First-principles data

1. Na$_{2}$PdPtIn$_{4}$ (Amm2): DFT-r2SCAN imaginary part of the interband dielectric function at 3 eV 9.1, imaginary part of the interband dielectric function at 5 eV 4.1
2. LaZrPd$_{2}$ (P4/mmm): DFT-r2SCAN imaginary part of the interband dielectric function at 3 eV 10, imaginary part of the interband dielectric function at 5 eV 9.9
3. Mg$_{3}$Zn$_{2}$As$_{4}$ (C2/m): DFT-r2SCAN imaginary part of the interband dielectric function at 0.5 eV 4.9, imaginary part of the interband dielectric function at 0.75 eV 2.5, imaginary part of the interband dielectric function at 1 eV 2.6, imaginary part of the interband dielectric function at 1.25 eV 2.3, imaginary part of the interband dielectric function at 1.5 eV 2.7, imaginary part of the interband dielectric function at 2 eV 4.2
4. ScMgAg$_{2}$ (P4/mmm): DFT-r2SCAN imaginary part of the interband dielectric function at 3 eV 11, imaginary part of the interband dielectric function at 5 eV 5.5
5. YCu$_{3}$Ga$_{2}$ (Cmmm): DFT-r2SCAN imaginary part of the interband dielectric function at 0.5 eV 63, imaginary part of the interband dielectric function at 0.75 eV 27, imaginary part of the interband dielectric function at 1 eV 13, imaginary part of the interband dielectric function at 1.25 eV 13, imaginary part of the interband dielectric function at 1.5 eV 12, imaginary part of the interband dielectric function at 2 eV 16
6. AgMgIn$_{4}$Se$_{8}$ (R3m): r2SCAN+rVV10 imaginary part of the interband dielectric function at 3 eV 3.4, imaginary part of the interband dielectric function at 5 eV 8.3
7. Sc3IrZn2 (Cmmm): DFT-r2SCAN imaginary part of the interband dielectric function at 3 eV 12, imaginary part of the interband dielectric function at 5 eV 11
8. Mg3PdGa3Si2 (P-62m): DFT-r2SCAN imaginary part of the interband dielectric function at 3 eV 27, imaginary part of the interband dielectric function at 5 eV 6.1
9. RhGaGe (Ima2): DFT-r2SCAN imaginary part of the interband dielectric function at 3 eV 12, imaginary part of the interband dielectric function at 5 eV 11
10. NiPt$_{2}$Cu (P4/mmm): DFT-r2SCAN imaginary part of the interband dielectric function at 0.5 eV 78, imaginary part of the interband dielectric function at 0.75 eV 60, imaginary part of the interband dielectric function at 1 eV 51, imaginary part of the interband dielectric function at 1.25 eV 32, imaginary part of the interband dielectric function at 1.5 eV 26, imaginary part of the interband dielectric function at 2 eV 21
11. MgCoGa (Imma): DFT-r2SCAN imaginary part of the interband dielectric function at 0.5 eV 18, imaginary part of the interband dielectric function at 0.75 eV 24, imaginary part of the interband dielectric function at 1 eV 41, imaginary part of the interband dielectric function at 1.25 eV 32, imaginary part of the interband dielectric function at 1.5 eV 28, imaginary part of the interband dielectric function at 2 eV 20
12. Y$_{3}$Cu$_{4}$Ge$_{4}$ (Immm): DFT-r2SCAN imaginary part of the interband dielectric function at 0.5 eV 35, imaginary part of the interband dielectric function at 0.75 eV 20, imaginary part of the interband dielectric function at 1 eV 13, imaginary part of the interband dielectric function at 1.25 eV 14, imaginary part of the interband dielectric function at 1.5 eV 17, imaginary part of the interband dielectric function at 2 eV 18
13. CaPdZnSn$_{2}$ (I-4m2): DFT-r2SCAN imaginary part of the interband dielectric function at 0.5 eV 27, imaginary part of the interband dielectric function at 0.75 eV 24, imaginary part of the interband dielectric function at 1 eV 19, imaginary part of the interband dielectric function at 1.25 eV 12, imaginary part of the interband dielectric function at 1.5 eV 11, imaginary part of the interband dielectric function at 2 eV 13
14. WRu$_{3}$ (Pmm2): DFT-r2SCAN imaginary part of the interband dielectric function at 0.5 eV 112, imaginary part of the interband dielectric function at 0.75 eV 63, imaginary part of the interband dielectric function at 1 eV 52, imaginary part of the interband dielectric function at 1.25 eV 50, imaginary part of the interband dielectric function at 1.5 eV 44, imaginary part of the interband dielectric function at 2 eV 38
15. Sc$_{4}$Zn$_{3}$Si (R-3m): DFT-r2SCAN imaginary part of the interband dielectric function at 3 eV 14, imaginary part of the interband dielectric function at 5 eV 9.1
16. Cu$_{2}$ZnSnTe$_{3}$Se (Cm): r2SCAN+rVV10 imaginary part of the interband dielectric function at 0.5 eV 3.8, imaginary part of the interband dielectric function at 0.75 eV 4.8, imaginary part of the interband dielectric function at 1 eV 7.5, imaginary part of the interband dielectric function at 1.25 eV 8.3, imaginary part of the interband dielectric function at 1.5 eV 6.5, imaginary part of the interband dielectric function at 2 eV 4.0
17. Ce$_{2}$AgO$_{2}$S$_{2}$ (P-3m1): DFT-r2SCAN imaginary part of the interband dielectric function at 0.5 eV 2.5, imaginary part of the interband dielectric function at 0.75 eV 0.58, imaginary part of the interband dielectric function at 1 eV 0.46, imaginary part of the interband dielectric function at 1.25 eV 0.34, imaginary part of the interband dielectric function at 1.5 eV 0.04, imaginary part of the interband dielectric function at 2 eV 0.57
18. Ca$_{2}$InBi$_{6}$ (C2/m): r2SCAN+rVV10 imaginary part of the interband dielectric function at 0.5 eV 105, imaginary part of the interband dielectric function at 0.75 eV 55, imaginary part of the interband dielectric function at 1 eV 41, imaginary part of the interband dielectric function at 1.25 eV 39, imaginary part of the interband dielectric function at 1.5 eV 36, imaginary part of the interband dielectric function at 2 eV 24
19. YPdAg (Cmcm): DFT-r2SCAN imaginary part of the interband dielectric function at 3 eV 9.3, imaginary part of the interband dielectric function at 5 eV 6.4
20. Ca$_{2}$Ir$_{3}$Ga$_{5}$ (Ibam): DFT-r2SCAN imaginary part of the interband dielectric function at 0.5 eV 67, imaginary part of the interband dielectric function at 0.75 eV 41, imaginary part of the interband dielectric function at 1 eV 22, imaginary part of the interband dielectric function at 1.25 eV 15, imaginary part of the interband dielectric function at 1.5 eV 15, imaginary part of the interband dielectric function at 2 eV 16
21. MgPd$_{2}$In (P4/mmm): DFT-r2SCAN imaginary part of the interband dielectric function at 3 eV 6.9, imaginary part of the interband dielectric function at 5 eV 5.6
22. La$_{2}$Cu$_{3}$Au$_{2}$ (C2/m): DFT-r2SCAN imaginary part of the interband dielectric function at 0.5 eV 77, imaginary part of the interband dielectric function at 0.75 eV 60, imaginary part of the interband dielectric function at 1 eV 44, imaginary part of the interband dielectric function at 1.25 eV 31, imaginary part of the interband dielectric function at 1.5 eV 21, imaginary part of the interband dielectric function at 2 eV 12
23. ordered ScZr0.5Ti0.5P2 (P2/m): DFT-r2SCAN imaginary part of the interband dielectric function at 0.5 eV 18, imaginary part of the interband dielectric function at 0.75 eV 13, imaginary part of the interband dielectric function at 1 eV 12, imaginary part of the interband dielectric function at 1.25 eV 11, imaginary part of the interband dielectric function at 1.5 eV 11, imaginary part of the interband dielectric function at 2 eV 11
24. Y$_{4}$Pd$_{2}$O (P2$_{1}$/m): DFT-r2SCAN imaginary part of the interband dielectric function at 3 eV 6.7, imaginary part of the interband dielectric function at 5 eV 5.7